Computed values

B<sub>3</sub>BrCa<sub>5</sub>O<sub>9</sub> (space group C222<sub>1</sub>, no. 20)
functional: PBE0
unit cell volume: 939.6 Å³
number of atoms in the cell: 72

rock salt indium nitride
functional: GFN1-xTB (tight binding)
unit cell volume (8 atoms): 114.7 Å³

LaPSe<sub>3</sub> (space group P2<sub>1</sub>/m, no. 11)
functional: r2SCANh
unit cell volume: 248.5 Å³
number of formula units Z: 2
volume per atom: 24.85 Å³

TaAu2 (space group P6/mmm)
functional: r2SCAN
unit cell volume (3 atoms): 51.53 Å³